Calculated properties

Within DFT-r2SCAN, BaZnB2O5 [C2] (remark: signs depend on the cell's orientation) is found to have a Pockels coefficient (r52) of 2.01 pm/V, a Pockels coefficient (r41) of 1.95 pm/V, a Pockels coefficient (r63) of 1.50 pm/V, a Pockels coefficient (r12) of -1.10 pm/V, a Pockels coefficient (r22) of 1.10 pm/V and a Pockels coefficient (r61) of -0.96 pm/V.